First-principles data

With r²SCAN+SOC, we obtain for Na₂ZnO₂ (P2₁/c, no. 14) a valence spin splitting of 0.00 meV, a valence spin splitting coefficient α of 0.00 eV Å, a conduction spin splitting of 0.00 meV and a conduction spin splitting coefficient α of 0.00 eV Å.
Calculations on K₂Na₄BiSb (P6̄m2, no. 187) with r²SCAN+SOC yield a valence spin splitting of 0.00 meV and a conduction spin splitting of 0.00 meV.
With r²SCAN+SOC, we obtain for C₁₅H₁₄F₃N₃O₃ (P1̄, no. 2) a valence spin splitting of 0.00 meV, a valence spin splitting coefficient α of 0.00 eV Å, a conduction spin splitting of 0.00 meV and a conduction spin splitting coefficient α of 0.00 eV Å.
With r²SCAN+SOC, we obtain for NaCO₂Br (C2/m, no. 12) a valence spin splitting of 0.00 meV, a valence spin splitting coefficient α of 0.00 eV Å, a conduction spin splitting of 0.00 meV and a conduction spin splitting coefficient α of 0.00 eV Å.
Calculations on Ca2TaN3 (Cmc21) with r²SCAN+SOC yield a valence spin splitting of 6 meV and a conduction spin splitting of 150 meV.
With r²SCAN+SOC, we obtain for Li₂CrPoO₆ (R3, no. 146) a valence spin splitting of 33 meV and a conduction spin splitting of 94 meV.
Calculations on BaLaCuS3 (Cmcm) with r²SCAN+SOC yield a valence spin splitting of 0.00 meV, a valence spin splitting coefficient α of 0.00 eV Å, a conduction spin splitting of 0.00 meV and a conduction spin splitting coefficient α of 0.00 eV Å.
Calculations on CsYIn₂Br₆ (R3, no. 146) with r²SCAN+SOC yield a valence spin splitting of 7 meV, a valence spin splitting coefficient α of 0.12 eV Å and a conduction spin splitting of 69 meV.